First-principles data

MoTeSe in P63mc; DFT-HSE06; electron Fermi-surface complexity factor calculated with the HSE06 hybrid functional 4.8; effective mass m* of electrons along the axis of smallest mass from the HSE06 hybrid functional 0.52 m_e; m$_e$* (HSE06, heaviest direction) 0.54 m_e; minimum same-k energy spacing from the lowest conduction band to the next near the conduction band minimum in HSE06 0.49 eV; assured N$_v$*K* for electrons (HSE06) 4.8; assured HSE06 electron DOS effective mass 1.52 m_e